Computed values

At the DFT (r2SCAN) level, triclinic silver lead pyrophosphate (P-1) shows an electron effective mass m* of 1.30 m_e.
At the DFT (PBEsol) level, a two-dimensional crystal of Cl2 Nb1 Se2 (uniaxial strain of +2% in the sheet plane, transverse to the shortest primitive vector) shows an electron effective mass m* of 1.94 m_e.
According to DFT (r2SCAN), tetragonal Lu2 Mo1 O6 (I41/acd) has an electron effective mass m* of 5.50 m_e.
According to DFT (r2SCAN), LT-TiPtGe (+2.4% biaxial strain in (110), no Poisson relaxation) (remark: doubtful) has an electron effective mass m* of 0.58 m_e.